Simulation summary

formula; space group; system; theory; result
AgPt₉Pd₂; #123; -; DFT (r2SCAN); "mean Bader charge (Pd) 0.19 e; mean Bader charge (Pt) -0.08 e; mean Bader charge (Ag) 0.34 e"
Ga₂Ag; #123; -; DFT (r2SCAN); "elastic constant (C11) 93.0 GPa; elastic constant (C12) 56.1 GPa; elastic constant (C13) 56.8 GPa; elastic constant (C33) 149 GPa; elastic constant (C44) 24.4 GPa; elastic constant (C66) 31.8 GPa"
CaHgAl2Br8; R-3; -; r2SCAN+rVV10 shifted to the HSE06 gap; "onset of direct absorption at 1 per μm 3.91 eV; theoretical onset above band gap 0.15 eV; onset of direct absorption at 10 per μm 5.09 eV; direct absorption at 589 nm 0.00 per μm; efficiency of an ideal solar cell 0.5 μm thick by direct absorption 0.1 %"
PdNaO₆I(11-20) slab; #149; d_slab = 5.1 Å; WC; surface electron affinity 6.7 eV